Simulation summary

| compound | space group | theory | result |
|---|---|---|---|
| IrCoHf | Imma | r²SCAN | magnitude of the Co spin magnetic moment with spin-orbit coupling 1.71 μ_B; magnitude of the Ir spin magnetic moment with spin-orbit coupling 0.22 μ_B; net spin magnetisation including spin-orbit coupling 1.78 μB per formula unit |
| NbFr2Cl6 | Fm-3m | r2SCAN+rVV10 | magnitude of the Nb spin magnetic moment with spin-orbit coupling 0.64 μ_B; net spin magnetisation including spin-orbit coupling 1.00 μB per formula unit |
| Al2CuPt2CoTi2 | P-4m2 | r²SCAN | magnitude of the Co spin magnetic moment with spin-orbit coupling 1.71 μ_B |
| Rb4FeTeCl12 | P4/mmm | r2SCAN+U+rVV10 | magnitude of the Fe spin magnetic moment with spin-orbit coupling 4.00 μ_B; net spin magnetisation including spin-orbit coupling 4.03 μB per formula unit |
| WMg2Li3O6 | C2/m | r2SCAN+U | magnitude of the W spin magnetic moment with spin-orbit coupling 0.42 μ_B |
| PbNiUO6 | P312 | r2SCAN+U | magnitude of the Ni spin magnetic moment with spin-orbit coupling 1.67 μ_B |
| Rb2CaUTe4 | P2/m | r2SCAN+rVV10 | magnitude of the U spin magnetic moment with spin-orbit coupling 2.01 μ_B |
| PuCa2LiS4 | P2/m | r²SCAN | magnitude of the Pu spin magnetic moment with spin-orbit coupling 4.52 μ_B; net spin magnetisation including spin-orbit coupling 4.84 μB per formula unit |
| NpAc3K4S8 | R-3m | r2SCAN+rVV10 | magnitude of the Np spin magnetic moment with spin-orbit coupling 3.57 μ_B; net spin magnetisation including spin-orbit coupling 3.87 μB per formula unit |
| RbTl2CuCl5 | I4/mcm | r2SCAN+rVV10 | magnitude of the Cu spin magnetic moment with spin-orbit coupling 0.45 μ_B; net spin magnetisation including spin-orbit coupling 0.99 μB per formula unit |
| TaTl2Br2Cl4 | C2/m | r2SCAN+rVV10 | magnitude of the Ta spin magnetic moment with spin-orbit coupling 0.51 μ_B |
| UBC | Cmcm | r²SCAN | magnitude of the U spin magnetic moment with spin-orbit coupling 0.80 μ_B |
| CoAlAm3S7 | P63 | r²SCAN | magnitude of the Co spin magnetic moment with spin-orbit coupling 0.57 μ_B; magnitude of the Am spin magnetic moment with spin-orbit coupling 5.79 μ_B; net spin magnetisation including spin-orbit coupling 18.53 μB per formula unit |
| PdMnTeO6 | P-31c | r2SCAN+U | magnitude of the Mn spin magnetic moment with spin-orbit coupling 4.26 μ_B |